AuCu5Zn6 (space group Cmmm)
functional: DFT (r2SCAN)
(ρλ)_max (worst transport axis): 9.24 ×10⁻¹⁶ Ω m²

Ga2MgSc2 (space group P4/mbm)
functional: DFT (r2SCAN)
(ρλ)_max (worst transport axis): 21.9 ×10⁻¹⁶ Ω m²

Al4CaIr2 (space group Pnma)
functional: DFT (r2SCAN)
(ρλ)_max (worst transport axis): 27.3 ×10⁻¹⁶ Ω m²

Al3NbTi2 (space group Cmmm)
functional: DFT (r2SCAN)
(ρλ)_max (worst transport axis): 12.3 ×10⁻¹⁶ Ω m²

As4Ca2PdPt3 (space group P-4m2)
functional: DFT (r2SCAN)
(ρλ)_max (worst transport axis): 28.0 ×10⁻¹⁶ Ω m²

Cu2GePt5 (space group Pbam)
functional: DFT (r2SCAN)
(ρλ)_max (worst transport axis): 13.4 ×10⁻¹⁶ Ω m²

Ge4Pd4Yb3 (space group Immm)
functional: DFT (r2SCAN)
(ρλ)_max (worst transport axis): 32.0 ×10⁻¹⁶ Ω m²
spin polarization P of the electric current: 41 %

BaCd2Mg6 (space group P4/mmm)
functional: DFT (r2SCAN)
(ρλ)_max (worst transport axis): 24.1 ×10⁻¹⁶ Ω m²

Ag3PdSr (space group P21/m)
functional: DFT (r2SCAN)
(ρλ)_max (worst transport axis): 23.0 ×10⁻¹⁶ Ω m²

AlC2GaMo4 (space group P-6m2)
functional: DFT (r2SCAN)
(ρλ)_max (worst transport axis): 30.7 ×10⁻¹⁶ Ω m²

Pd3Se16Ta4 (space group C2/m)
functional: r2SCAN+rVV10
(ρλ)_max (worst transport axis): 297 ×10⁻¹⁶ Ω m²

BaNb3S6 (space group P63/mcm)
functional: DFT (r2SCAN)
(ρλ)_max (worst transport axis): 927 ×10⁻¹⁶ Ω m²